Formula; Space group; Method; Result
Ba-Pt-Au compound Ba5Pt2Au2; Cmce; r2SCAN; ρ × λ (worst axis) 74.7 ×10⁻¹⁶ Ω m²
Cu3SF2; Imm2; r2SCAN; ρ × λ (worst axis) 228 ×10⁻¹⁶ Ω m²
copper arsenide Cu6As; R-3m; r2SCAN; ρ × λ (worst axis) 11.4 ×10⁻¹⁶ Ω m²
lutetium telluride Lu8Te; P-62m; r2SCAN; ρ × λ (worst axis) 47.3 ×10⁻¹⁶ Ω m²
ordered Hf0.5Zr0.5Ga; I41md; r2SCAN; ρ × λ (worst axis) 42.6 ×10⁻¹⁶ Ω m²
titanium chromium silicide TiCr2Si6; C222; r2SCAN; "ρ × λ (worst axis) 36.3 ×10⁻¹⁶ Ω m²; charge-current spin polarization Pj -89 %"
iridium tin germanide IrSn3Ge; C2/m; r2SCAN; ρ × λ (worst axis) 38.8 ×10⁻¹⁶ Ω m²
calcium nickel iridium nitride Ca2NiIrN2; Pmmm; r2SCAN; ρ × λ (worst axis) 281 ×10⁻¹⁶ Ω m²
yttrium nickel gallium germanide Y3NiGa3Ge2; P-62m; r2SCAN; ρ × λ (worst axis) 21.2 ×10⁻¹⁶ Ω m²
chromium manganese phosphide CrMnP; P-62m; r2SCAN; "ρ × λ (worst axis) 42.7 ×10⁻¹⁶ Ω m²; charge-current spin polarization Pj 7 %"
CaSnSb; P4/nmm; r²SCAN+rVV10; ρ × λ (worst axis) 58.9 ×10⁻¹⁶ Ω m²
Zr-Ni-In compound Zr2Ni2In; P42/mnm; r2SCAN; ρ × λ (worst axis) 29.4 ×10⁻¹⁶ Ω m²
Hf-Ti-Bi compound HfTi3Bi3; R-3; r2SCAN; "ρ × λ (worst axis) 56.6 ×10⁻¹⁶ Ω m²; charge-current spin polarization Pj 13 %"
Ba-Pt-Sn compound BaPt5Sn3; Cmcm; r2SCAN; ρ × λ (worst axis) 37.0 ×10⁻¹⁶ Ω m²
barium aluminum antimonide Ba4AlSb4; P42/nmc; r²SCAN+rVV10; ρ × λ (worst axis) 48.4 ×10⁻¹⁶ Ω m²
vanadium iron arsenide VFeAs2; Pmn21; r2SCAN; "ρ × λ (worst axis) 76.5 ×10⁻¹⁶ Ω m²; charge-current spin polarization Pj -20 %"
MnVI6; C2/m; r²SCAN+U+rVV10; "ρ × λ (worst axis) 77.0 ×10⁻¹⁶ Ω m²; charge-current spin polarization Pj 94 %"
Ti-Ta-W compound Ti2Ta3W; P-1; r2SCAN; ρ × λ (worst axis) 12.1 ×10⁻¹⁶ Ω m²
Sc-Zr-Sn compound Sc5ZrSn3; P63/mcm; r2SCAN; "ρ × λ (worst axis) 45.7 ×10⁻¹⁶ Ω m²; charge-current spin polarization Pj 4 %"
V-Ni-Rh-Zn compound VNiRhZn; P4mm; r2SCAN; "ρ × λ (worst axis) 23.8 ×10⁻¹⁶ Ω m²; charge-current spin polarization Pj 51 %"
K2Na3Pb; R-3m; r2SCAN; ρ × λ (worst axis) 60.4 ×10⁻¹⁶ Ω m²
MoCoGe; Pnma; r2SCAN; "ρ × λ (worst axis) 30.0 ×10⁻¹⁶ Ω m²; charge-current spin polarization Pj 15 %"
Y3ZrAg2; P4/mmm; r2SCAN; ρ × λ (worst axis) 21.9 ×10⁻¹⁶ Ω m²
Sc3Ag4Al2; C2/m; r2SCAN; ρ × λ (worst axis) 21.6 ×10⁻¹⁶ Ω m²
ordered ZnGa0.5Al1.5; P63/mmc; r2SCAN; ρ × λ (worst axis) 10.7 ×10⁻¹⁶ Ω m²
palladium aluminum telluride Pd8Al2Te; C2/m; r2SCAN; ρ × λ (worst axis) 18.7 ×10⁻¹⁶ Ω m²
Ca-Mg-In compound CaMg6In4; P-6m2; r2SCAN; ρ × λ (worst axis) 22.8 ×10⁻¹⁶ Ω m²
LaPd2As2; P4/nmm; r2SCAN; ρ × λ (worst axis) 47.9 ×10⁻¹⁶ Ω m²
magnesium cobalt phosphide Mg2Co12P7; P-6; r2SCAN; "ρ × λ (worst axis) 53.8 ×10⁻¹⁶ Ω m²; charge-current spin polarization Pj 57 %"
Zr-Ti-Sn compound Zr2TiSn; P4/mmm; r2SCAN; ρ × λ (worst axis) 25.5 ×10⁻¹⁶ Ω m²
Ba-Au-Al compound BaAu2Al3; Cmcm; r2SCAN; ρ × λ (worst axis) 61.0 ×10⁻¹⁶ Ω m²
Hf-Rh-Ga compound HfRh5Ga4; P4/mmm; r2SCAN; ρ × λ (worst axis) 25.5 ×10⁻¹⁶ Ω m²